First-principles data

compound  space group  method  remark  magnetic moment [μB per formula unit]
CaCrF6  Fm-3m  r2SCAN+SOC  -  2.0
Ni3Co4  I4/mmm  MVS  -  9.67
ReAl  P4/nmm  r²SCAN  -  0.00
Ga2Ge2O7  P2_1/c  r²SCAN  -  0.00
BaY2Mn2O7  I4/mmm  PBE+U  another spin order may be lower  8.00
Ba2RuTaO6  P4/mmm  revPBE  another spin order may be lower  1.03
Ta4VFe5  P4/mmm  r2SCAN+rVV10  doubtful; another spin order may be lower  4.73
FeCo3  Pm-3m  r²SCAN  -  8.13
Fe2Pd8Al  C2/m  r²SCAN  -  8.2
Zr3C2Cl2  P63mc  r²SCAN  -  0.00
ZrTi2S6  C2/m  r2SCAN+D4  -  0.00
NiCu  C2/m  vdW-DF-cx  -  0.24
Ca3CoNb2O9  P1  r²SCAN  another spin order may be lower  3.0
Sc2HfN2  R-3m  PBEsol  -  0.00
AgCrO2(SO4)  P2_1/m  r2SCAN+U  -  0.00
SmPt2Ge2  P4/nmm  PBEsol  other calculations of this phase find no net moment  5.75
MgMo2Se7  P2_1/c  r2SCAN+rVV10  -  0.00
CdZn4Te5  I-4  HSE06  -  0.00
Ti2Mn2AlC3  P6_3/mmc  r²SCAN  -  0.00
CaSc2O4  Pnma  r²SCAN  -  0.00
AgBiOTe  P4/nmm  r2SCAN+rVV10  -  0.00
Hf3GeN  Cmcm  PBEsol  -  0.00
Cu2Au7  P-31m  r²SCAN  -  0.00
Sc2NbO5  Pnnm  r²SCAN  -  0.00